We ran r2SCANh on Ge3P16PbSi4Zn8 (space group I-4) and found that its total magnetic moment per formula unit is 0.00 Bohr magnetons.